Calculated properties

Q: What does DFT-r2SCAN give for orthorhombic La3Pd4Ge2Si2 [Immm]?
A: The energy above the convex hull is 35 meV per atom, the crystal binding energy relative to isolated atoms is 5.07 eV/atom, the N(EF) is 0.67 per eV per atom, the unrenormalized Sommerfeld coefficient γ0 is 17.4 mJ/(mol K²) and the density is 7.49 g/cc.

Q: What does PBEsol+DMFT give for cubic intermetallic TiNb(110) [Pm-3m] (4.6 Å film)?
A: The electronic specific heat coefficient Cel/T is 8.180 mJ/(mol K²).

Q: What does DFT-r2SCAN give for monoclinic Sc4SiSe3 [P2/c]?
A: The energy above the convex hull is 0.0 meV per atom, the crystal binding energy relative to isolated atoms is 5.17 eV/atom, the N(EF) is 0.39 per eV per atom, the unrenormalized Sommerfeld coefficient γ0 is 7.36 mJ/(mol K²) and the density is 4.50 g/cc.

Task: estimate the DFT-r2SCAN result for Mn5Fe3 [Cmmm].
Answer: energy above the convex hull 71 meV per atom, crystal binding energy relative to isolated atoms 3.70 eV/atom, N(EF) 0.54 per eV per atom, unrenormalized Sommerfeld coefficient γ0 10.24 mJ/(mol K²) and density 7.25 g/cc

Task: estimate the r2SCAN+rVV10 result for HgAsP [P3m1].
Answer: isochoric molar heat capacity at 50 K 38.1 J/(mol K), isochoric molar heat capacity at 100 K 50.1 J/(mol K), isochoric molar heat capacity at 200 K 63.9 J/(mol K), isochoric molar heat capacity at 298 K 69.3 J/(mol K), isochoric molar heat capacity at 600 K 73.2 J/(mol K) and isochoric molar heat capacity at 1000 K 74.4 J/(mol K)

Q: What does DFT-r2SCAN give for EuPdGe [P21/c]?
A: The energy above the convex hull is 26 meV per atom, the crystal binding energy relative to isolated atoms is 4.22 eV/atom, the N(EF) is 0.50 per eV per atom, the unrenormalized Sommerfeld coefficient γ0 is 3.57 mJ/(mol K²) and the density is 8.35 g/cc.

Q: What does r2SCAN, quasi-harmonic to first order, at constant pressure, with the electrons' part, if any give for monoclinic CaGe2O5 [C2/c]?
A: The r2SCAN-calculated heat capacity Cp at room temperature is 146.4 J/(mol K).

Q: What does DFT-r2SCAN give for hexagonal intermetallic Mg15Cu [P-6m2]?
A: The energy above the convex hull is 41 meV per atom, the crystal binding energy relative to isolated atoms is 1.82 eV/atom, the N(EF) is 0.36 per eV per atom, the unrenormalized Sommerfeld coefficient γ0 is 13.4 mJ/(mol K²) and the density is 2.07 g/cc.